crystal	symmetry	theory	result
Zr2Co3Ge	No. 194	r²SCAN	principal EFG component V_zz at the Zr site 2.69 ×10²¹ V/m²; electric field gradient asymmetry η at the zirconium nucleus 0.08; Zr quadrupolar coupling constant C_Q (absolute value) 11.4 MHz; max. NQR freq. (Zr) 3.43 MHz; principal EFG component V_zz at the Co site 1.81 ×10²¹ V/m²; electric field gradient asymmetry η at the cobalt nucleus 0.48
BaTeSe3	No. 62	r2SCAN+rVV10	mean net atomic charge of Ba from Bader analysis 1.51 e; mean net atomic charge of Te from Bader analysis 0.80 e; mean net atomic charge of Se from Bader analysis -0.77 e